Computed values

| Crystal | Symmetry | Theory | Remark | ΔH_mix relative to Zn₂STe (P4̄m2) and Zn₂SSe (P4̄m2) [meV/atom] |
|---|---|---|---|---|
| Zn₆S₃Te₂Se | C2 | revTPSS | doubtful: it includes the strain energy of another functional's geometry | 2.799 |